r2SCAN+rVV10 shifted to the HSE06 gap run on Br5In4K [#87] finished: refractive index at long wavelengths = 2.28, electronic permittivity = 5.22, refractive index at 589 nm = 2.59, birefringence at long wavelengths = 0.061, birefringence at 589 nm = 0.139, onset of direct absorption at 1 per μm = 2.21 eV
r2SCAN+rVV10 with HSE06 band edges run on W(110)/polar orthorhombic hafnia-structured HfO2(100) interface finished: electron barrier = 1.87 eV
r2SCAN+rVV10 run on Pb(111)/tungsten carbide-structured TaN(10−10) interface finished: work of separation = 0.91 J/m², work of adhesion (at most twice the metal's surface energy) = 0.91 J/m², contact angle = 16 degrees, spacing = 2.58 Å
hybrid DFT (HSE06) run on Ba2CeBr8 [C2/m] finished: theoretical band gap = 2.07 eV
DFT (r2SCAN) run on AuScY [#62] finished: elastic constant (C11) = 115 GPa, elastic constant (C12) = 54.8 GPa, elastic constant (C13) = 66.1 GPa, elastic constant (C22) = 128 GPa, elastic constant (C23) = 59.8 GPa, elastic constant (C33) = 131 GPa
r2SCAN+U+rVV10 run on TlMoCl6 [R-3m] finished: other spins edge below the valence band top = 0.44 eV, other spins edge above the conduction band bottom = 0.76 eV
N12 run on LaIrZn, (11-20) film, about 11 Å thick, with Co for the outermost Ir finished: work function = 2.90 eV
TM run on B4Ca2Ir5 [#69], Au_Ir (site 3 of 3), 1 in 15 finished: density of states within about 0.4 eV of the Fermi level = 0.185 states/eV per atom
HSE06 + spin-orbit coupling run on Li2CdSn [F-43m], holes finished: highest power factor over relaxation time (300 K) = 6.4 ×10¹⁰ W/(m K² s), highest power factor over relaxation time (600 K) = 20 ×10¹⁰ W/(m K² s), highest power factor over relaxation time (900 K) = 39 ×10¹⁰ W/(m K² s)
r2SCAN+rVV10 run on La2ScSe6Y [#14], at 300 K finished: frequency below which heat is carried (50%) = 41 cm-1, frequency below which heat is carried (90%) = 159 cm-1
DFT (r2SCAN) run on Al9Ti2Y3 [#71] finished: states at the Fermi level per eV per atom of its element (Y 4d) = 0.50, states at the Fermi level per eV per atom of its element (Ti 3d) = 0.85, states at the Fermi level per eV per atom of its element (Al 3p) = 0.17
DFT (r2SCAN) run on PdRu4Ti5 [#123] finished: shear modulus = 88.9 GPa, Young's modulus = 234 GPa, Poisson ratio = 0.32, density = 8.51 g/cm³, hydrostatic bulk modulus = 214 GPa, universal anisotropy index = 0.16